First-principles data

CrNbCN in R3m, No. 160 by DFT-PBE (remark: another spin order may be lower) → net magnetic moment per formula unit 1.91 μB
MnNi$_4$ in I4/mmm, No. 139 by DFT-PBEsol (remark: another spin order may be lower) → total spin moment per formula unit 5.61 μB